V₃Ba₆SbO₁₆ (R3m)
functional: r²SCAN
unit cell volume (hexagonal axes, 78 atoms): 1272 Å³

V₂CrO₆ (Pc)
functional: r²SCAN
unit cell volume (18 atoms): 177.7 Å³
volume per atom: 9.870 Å³

ScHf2Ti6N11 (C2/m)
functional: r²SCAN
unit cell volume (40 atoms): 411.6 Å³
volume per atom: 10.29 Å³

U₂SmCs₃S₆ (C2/m)
functional: r²SCAN+rVV10
unit cell volume (24 atoms): 724.1 Å³

NbTiO₄ (Cmmm)
functional: WC
unit cell volume: 132.6 Å³
number of atoms in the cell: 12

B₅AlN₄P₂ (R3)
functional: MACE-MPA-0 (machine-learned potential)
unit cell volume (hexagonal axes, 36 atoms): 337.6 Å³

Pt2PdNiSi4 (Pm)
functional: GGA-PBEsol
unit cell volume: 112.5 Å³
number of atoms in the cell: 8

CaSr₁₀Ba₆ (P3̄1m)
functional: r²SCAN
unit cell volume (Z = 1): 1013 Å³

SbAsO₃ (P2₁/c)
functional: HSE06+D3
unit cell volume: 332.9 Å³
number of atoms in the cell: 20

CrTaTi₄B₄ (P3m1)
functional: PET-OMat-S (machine-learned potential)
unit cell volume: 134.3 Å³
number of atoms in the cell: 10
volume per atom: 13.43 Å³

SnCa (Cmcm)
functional: PET-OMat-S (machine-learned potential)
unit cell volume (8 atoms): 246.4 Å³

titanium(IV) oxide (P6₂22)
functional: GGA-PBEsol
unit cell volume: 178.2 Å³
number of atoms in the cell: 9
volume per atom: 19.80 Å³

Ag₂Ba₄O (P2₁/m)
functional: r²SCAN
unit cell volume (Z = 2): 556.9 Å³

Nb2Rh2B3 (P-3)
functional: r²SCAN
unit cell volume (Z = 3): 241.1 Å³

RuAl2 (I4/mmm)
functional: HSE06
unit cell volume: 81.65 Å³
number of formula units Z: 2

ZnLiRbTe₂ (P3m1)
functional: SevenNet-l3i5 (machine-learned potential)
unit cell volume (5 atoms): 159.4 Å³

GdNaCs₂Sb₂ (Ibam)
functional: r²SCAN+rVV10
unit cell volume: 1000 Å³
number of atoms in the cell: 24

ZrTi3O8 (I-42m)
functional: rigid-ion Morse (force field)
unit cell volume: 270.9 Å³
number of formula units Z: 2
volume per atom: 11.29 Å³

Ti2CO6 (C222)
functional: PBE+U
unit cell volume: 283.8 Å³
number of atoms in the cell: 18

WLa₆O₁₂ (R3̄)
functional: HSE06
unit cell volume (hexagonal axes): 907.4 Å³
number of formula units Z: 3

ordered YTa₀.₅Nb₀.₅O₄ (P2)
functional: GGA-PBEsol
unit cell volume: 144.7 Å³
number of atoms in the cell: 12

Al₃Mg₃Sc₂ (P6̄m2)
functional: r²SCAN
unit cell volume (8 atoms): 155.9 Å³

beta-selenium(IV) chloride
functional: r²SCAN
unit cell volume: 2306 Å³
number of formula units Z: 16
volume per atom: 28.83 Å³

Pb6SSe5 (C2/m)
functional: GGA-PBE
unit cell volume: 709.6 Å³
number of formula units Z: 2
volume per atom: 29.57 Å³